Formula; Space group; Functional; Result
rock-salt tin monophosphide; Fm-3m; DFT-PBEsol; cell volume V (8 atoms) 167.7 Å³
In3B2As4Sb; Cm; DFT-PBEsol; volume of the conventional unit cell (Z = 2) 449.9 Å³
Li3Mg2Hg; P3m1; DFT-r2SCAN; "unit cell volume (6 atoms) 112.6 Å³; volume per atom 18.77 Å³"
rock-salt TiC; Fm-3m; DFT-PBEsol; cell volume (8 atoms) 79.21 Å³
Sc2ZrZn3; P4/mmm; DFT (LDA); "unit cell volume 103.9 Å³; number of atoms in the cell 6; volume per atom 17.32 Å³"
rock-salt BaSe; Fm-3m; DFT-PBEsol; "cell volume V 282.8 Å³; number of atoms in the cell 8; volume per atom 35.35 Å³"
Si7C; Cm; DFT-r2SCAN; "conventional cell volume 285.2 Å³; number of atoms in the cell 16; volume per atom 17.83 Å³"
FeSi2; P4/mmm; PET-OMat-S (machine-learned potential); unit cell volume (3 atoms) 37.55 Å³